Calculated properties

At the r²SCAN level, orthorhombic PdAg3YO4 [Pnma] shows a volume of the unit cell (36 atoms) of 535.0 Å³ and a volume per atom of 14.86 Å³.
According to HSE, Ca7Cu8ZnO16 [Pmm2] has a volume of the unit cell (32 atoms) of 388.2 Å³.
According to GGA-PBEsol, tetragonal Zr2TaHfGe2 [P4mm] has a volume of the unit cell of 110.5 Å³ and a number of formula units Z of 1.
At the r²SCAN level, orthorhombic Re2ZnN4 [Pnnm] shows a volume of the unit cell of 151.6 Å³ and a number of formula units Z of 2.
At the GGA-PBEsol level, HfTiW2O8 [P1] shows a volume of the unit cell (12 atoms) of 124.6 Å³.
According to HSE, cubic RhSbS [P2_13] has a volume of the unit cell (12 atoms) of 219.0 Å³ and a volume per atom of 18.25 Å³.
At the OFR2 level, cubic NiTa3 [Pm-3n] shows a volume of the unit cell of 128.5 Å³ and a number of atoms in the cell of 8.
At the GGA-PBEsol level, rhombohedral TaAu3SeTe3 [R3m] shows a volume of the unit cell (hexagonal axes) of 698.1 Å³ and a number of formula units Z of 3.
According to PET-MAD-S 1.6 (machine-learned potential), Cd2Zn3O5 [R-3m] has a volume of the unit cell (hexagonal axes) of 328.9 Å³ and a number of atoms in the cell of 30.
According to r²SCAN+D3(BJ)-ATM, monoclinic AlNaP2S6 [C2] has a volume of the unit cell (20 atoms) of 416.8 Å³.
According to r²SCAN+U, tetragonal MnKRb2F6 [I4/m] has a volume of the unit cell of 345.4 Å³ and a number of atoms in the cell of 20.
According to r²SCAN, orthorhombic Bi2Pd [Cmce] has a volume of the unit cell (Z = 4) of 309.4 Å³.
At the GGA-PBEsol level, trigonal AlAg5 [P-3m1] shows a volume of the unit cell (6 atoms) of 98.84 Å³.
According to r²SCAN+rVV10, orthorhombic MoSn8Pb7Te16 [Fmm2] has a volume of the unit cell of 4140 Å³ and a number of atoms in the cell of 128.
At the LDA level, hexagonal Laves phase Cr2Ta shows a volume of the unit cell (12 atoms) of 157.6 Å³ and a volume per atom of 13.13 Å³.
According to MS0, ScAlCO [P63mc] has a volume of the unit cell (Z = 2) of 93.58 Å³ and a volume per atom of 11.70 Å³.
According to r²SCAN+rVV10, trigonal Mg2O3H2 [P-3m1] has a volume of the unit cell of 58.66 Å³ and a number of atoms in the cell of 7.
At the GGA-PBEsol level, AlTi2N MAX phase shows a volume of the unit cell of 103.0 Å³, a number of atoms in the cell of 8 and a volume per atom of 12.87 Å³.
At the MACE-MPA-0 (machine-learned potential) level, hexagonal Mn3Sc2Ge [P6_3/mmc] shows a volume of the unit cell (12 atoms) of 177.4 Å³ and a volume per atom of 14.79 Å³.
According to SOGGA11, tetragonal PtYP2 [I-4m2] has a volume of the unit cell of 151.5 Å³ and a number of atoms in the cell of 8.
At the EAM (force field) level, monoclinic Cu6PdPt5 [P2/m] shows a volume of the unit cell (12 atoms) of 154.0 Å³.
According to HSE, tetragonal BiCu2Ag2Sb [P-4m2] has a volume of the unit cell of 123.0 Å³ and a number of formula units Z of 1.
At the rVV10 level, hexagonal beryllium [P6_3/mmc] shows a volume of the unit cell (2 atoms) of 15.64 Å³.
According to GGA-PBEsol, orthorhombic CaRb2I3Cl [Immm] has a volume of the unit cell (Z = 2) of 591.2 Å³ and a volume per atom of 42.23 Å³.
According to r²SCAN+rVV10, tetragonal LiRb3Br4 [P4/nmm] has a volume of the unit cell of 566.9 Å³ and a number of formula units Z of 2.
At the r²SCAN level, tetragonal KCl2F [P4/mmm] shows a volume of the unit cell (Z = 1) of 97.63 Å³ and a volume per atom of 24.41 Å³.
At the MACE-MPA-0 (machine-learned potential) level, orthorhombic VTiSi2 [Pmm2] shows a volume of the unit cell (Z = 4) of 218.9 Å³.
According to r²SCAN+rVV10, RbCrSnSe4 [Pm] has a volume of the unit cell (Z = 1) of 202.0 Å³.
According to MS0, MgPt3Ag2 [P-3m1] has a volume of the unit cell (Z = 1) of 93.01 Å³.
At the PET-OMAD-S (machine-learned potential) level, triclinic In2Zn2Ag2Te3Se3 [P1] shows a volume of the unit cell (12 atoms) of 340.3 Å³.
According to r²SCAN, hexagonal ordered W0.5Mo0.5Ge [P-6m2] has a volume of the unit cell of 63.35 Å³, a number of atoms in the cell of 4 and a volume per atom of 15.84 Å³.
At the PET-OMAD-S (machine-learned potential) level, Ag3Hg [Pm-3m] shows a volume of the unit cell (4 atoms) of 70.01 Å³ and a volume per atom of 17.50 Å³.